Simulation summary

When jacobsite (MnFe2O4) is calculated with r2SCAN+U, the net magnetization is 0.7 Bohr magnetons per atom. As measured, MnFe2O4 (Fd-3m) has a saturation moment per atom of 0.714 μB (spinel).

We ran DFT (r2SCAN) on EuLuGe4N7 (No. 186) and found that its net magnetization is 0.5 Bohr magnetons per atom.

When the Hf-Mn-Al compound HfMn4Al (No. 216) is calculated with DFT (r2SCAN), the net magnetization is 0.0 Bohr magnetons per atom.

When sodium plutonium oxide (Na6PuO6) (No. 148) is calculated with DFT (r2SCAN), the net magnetization is 0.2 Bohr magnetons per atom.

We ran DFT (r2SCAN) on Mg11Ni2Mn7Ge10O40 (No. 166) and found that its net magnetization is 0.0 Bohr magnetons per atom.

When the Fe-Co-Pt compound Fe3Co3Pt2 (No. 69) (-2.25% biaxial strain in (010), no Poisson relaxation) is calculated with hybrid DFT (HSE06) (remark: doubtful: the cells may be in different spin or electronic states, so their differences needn't come from the stated change), the net magnetization is 1.9 Bohr magnetons per atom.

We ran DFT (r2SCAN) on La2FeIr4Ge3 (P-4m2) and found that its net magnetization is 0.0 Bohr magnetons per atom.

We ran DFT (r2SCAN) on titanium oxide (Ti4O5) (No. 85) and found that its net magnetization is 0.0 Bohr magnetons per atom.

We ran r2SCAN+U on neptunium molybdenum oxide (NpMo2O6) (No. 136) and found that its net magnetization is 0.8 Bohr magnetons per atom.

We ran DFT (r2SCAN) on uranium ruthenium phosphide (U2Ru3P) (No. 166) and found that its net magnetization is 0.4 Bohr magnetons per atom.

We ran DFT (r2SCAN) on calcium manganese tantalum oxide (Ca2MnTaO6) (No. 11) and found that its net magnetization is 0.0 Bohr magnetons per atom.

We ran HSE03 on the (010) surface of PuNiC2 (Amm2) (4.5 Å film) and found that its net magnetization is 1.4 Bohr magnetons per atom.

When D022 VPd3 (No. 139) (+2% biaxial strain in (001), no Poisson relaxation) is calculated with DFT (r2SCAN), the net magnetization is 0.4 Bohr magnetons per atom.

We ran DFT (r2SCAN) on pyrite-type PdSb2 and found that its net magnetization is 0.0 Bohr magnetons per atom.

When the Fe-Ni-Pt compound Fe4Ni3Pt (No. 51) is calculated with DFT (r2SCAN), the net magnetization is 1.8 Bohr magnetons per atom.

We ran DFT (r2SCAN) on the Ni-Pd-Cu compound NiPdCu2 (No. 59) and found that its net magnetization is 0.0 Bohr magnetons per atom.